formula & space group & system & functional & binding energy shift ΔE$_B$ [eV] & core-level binding energy shift due to initial-state effects [eV] & final-state part of the XPS binding energy shift [eV] \\
\hline
M-type LuTaO4 & C2/c & Lu 4d core level, reference: lutetium, in space group 194 & r2SCAN meta-GGA & -1.48 & -3.56 & 2.08 \\
Pa$_2$Ni$_3$ZnGe$_4$ & P-4m2 & Pa 4f XPS peak, reference: protactinium, in space group 139 & r2SCAN meta-GGA & 0.49 & 1.04 & -0.55 \\